DFT results

* Zn3IrAu2 (space group P4/mmm, No. 123): DFT (PBEsol) volume of the unit cell 87.93 Å³, number of atoms in the cell 6
* GaAlB2O6 (space group C2/c, No. 15): r2SCAN meta-GGA volume of the unit cell (40 atoms) 310.0 Å³
* FeTiO3 (iron titanium trioxide) (space group P-1, No. 2): r2SCAN+U volume of the unit cell 106.2 Å³, number of formula units Z 2, volume per atom 10.62 Å³
* Au5Pd3Sn8 (space group P-3m1): r2SCAN meta-GGA volume of the unit cell 347.9 Å³, number of formula units Z 1, volume per atom 21.74 Å³
* TiSnO4 (space group I-4m2, No. 119): SevenNet-0 (machine-learned potential) volume of the unit cell 156.8 Å³, number of atoms in the cell 12
* LaNbCoAu (space group Amm2, No. 38): DFT (PBEsol) volume of the unit cell 162.1 Å³, number of atoms in the cell 8, volume per atom 20.26 Å³
* BaSr2ZrAl2O9 (space group P-3m1, No. 164): DFT (PBEsol) volume of the unit cell (Z = 1) 182.3 Å³
* Cs4ThO4 (space group P42/nmc, No. 137): r2SCAN meta-GGA volume of the unit cell 491.2 Å³, number of atoms in the cell 18
* orthorhombic calcium dichloride (space group Pnnm, No. 58): DFT (PBEsol) volume of the unit cell 164.8 Å³, number of formula units Z 2
* NbB (niobium monoboride) (space group P21/m, No. 11): MS-PBEl volume of the unit cell (4 atoms) 45.50 Å³
* Li2BrCl (space group R-3m): r2SCAN+D4 volume of the unit cell (hexagonal axes) 220.6 Å³, number of atoms in the cell 12
* ScHfNi4Al2 (space group P-6m2, No. 187): HSEsol volume of the unit cell (8 atoms) 111.6 Å³, volume per atom 13.95 Å³
* HfZrTi2S8 (space group P2, No. 3): SevenNet-l3i5 (machine-learned potential) volume of the unit cell 249.3 Å³, number of formula units Z 1
* HgO (space group P3221): r2SCAN+D3(BJ) volume of the unit cell 97.65 Å³, number of formula units Z 3
* BeHg2Zn2Se5 (space group I-4m2): HSEsol volume of the unit cell 466.3 Å³, number of formula units Z 2
* Sr2La2NiW2O12 (space group R-3m, No. 166): r2SCAN meta-GGA volume of the unit cell (hexagonal axes, 57 atoms) 718.6 Å³